DFT results

Within r2SCAN, Hf2MnGe2 [C2/m] is found to have a ρλ along the worst axis of 47.3 ×10⁻¹⁶ Ω m².

Experimentally, Cu2ZnGeSe4 (tetragonal) has a band gap of 1.63 eV. stannite Cu2ZnGeSe4 [I-42m] (on the r2SCAN structure) was studied in HSE06, where its calculated band gap equals 0.8 eV.

ZrTaV2Ge2 [P4mm] was studied in PET-OMat-S (machine-learned potential), where its G_VRH equals 51.66 GPa, its Young's modulus E in the Hill approximation equals 140.3 GPa, its elastic stiffness constant C11 equals 197.2 GPa, its elastic stiffness constant C12 equals 191.7 GPa, its elastic stiffness constant C13 equals 96.93 GPa and its elastic stiffness constant C33 equals 317.4 GPa.

Within r2SCAN, Sr2TcO4 [I4/mmm] is found to have a vibrational contribution to the free energy at 50 K of 55 meV atom⁻¹, a vibrational contribution to the free energy at 100 K of 53 meV atom⁻¹, a vibrational contribution to the free energy at 200 K of 41 meV atom⁻¹, a vibrational contribution to the free energy at 298 K of 21 meV atom⁻¹, a vibrational contribution to the free energy at 600 K of -80 meV atom⁻¹ and a vibrational contribution to the free energy at 1000 K of -270 meV atom⁻¹.